DFT results

Within r²SCAN+rVV10, orthorhombic Sr5Bi2As (space group #62) is found to have an electron count per formula unit in the interstitial region of 0.30.

Within r2SCAN meta-GGA, Ba2Mg6Sn3 (space group P-62m) is found to have an electron count per formula unit in the interstitial region of 1.17.

Within r2SCAN meta-GGA, MgHf4InN2 (space group P-6m2) is found to have an electron count per formula unit in the interstitial region of 0.02.

Within r2SCAN meta-GGA, tetragonal Y5Al2Sb (space group #140) is found to have an electron count per formula unit in the interstitial region of 0.19.

tetragonal Hf8Ni3Ag (space group #123) was studied in r2SCAN meta-GGA, where its electron count per formula unit in the interstitial region equals 0.43.

Within r2SCAN meta-GGA, cubic Ca6Ir7Al16 (space group #225) is found to have an electron count per formula unit in the interstitial region of 1.06.

orthorhombic Cs10AlO5 (space group #58) was studied in r²SCAN+rVV10, where its electron count per formula unit in the interstitial region equals 0.18.

Within r²SCAN+rVV10, trigonal Ca9Bi3N2 (space group #164) is found to have an electron count per formula unit in the interstitial region of 0.94.

Within r2SCAN meta-GGA, trigonal Ba7Sr2 (space group #162) is found to have an electron count per formula unit in the interstitial region of 0.12.

Within r2SCAN meta-GGA, hexagonal Sc3GaO (space group #194) is found to have an electron count per formula unit in the interstitial region of 0.06.

Within r2SCAN meta-GGA, Ba6Rh2Pt (space group P-31m) is found to have an electron count per formula unit in the interstitial region of 0.12.